DFT results

With r²SCAN, we obtain for Sc6TeO12 (space group R-3) a band gap pressure coefficient of 30.9 meV/GPa, a theoretical ∂E<sub>g</sub>/∂(ln V) of -5.51 eV, a theoretical V(∂E<sub>g</sub>^dir/∂V) of -5.52 eV and a bulk modulus of 178 GPa.
With r²SCAN, we obtain for double perovskite Ca<sub>2</sub>INaO<sub>6</sub> a band gap pressure coefficient of 66.6 meV/GPa, a theoretical ∂E<sub>g</sub>/∂(ln V) of -5.85 eV, a theoretical V(∂E<sub>g</sub>^dir/∂V) of -6.18 eV and a bulk modulus of 87.8 GPa.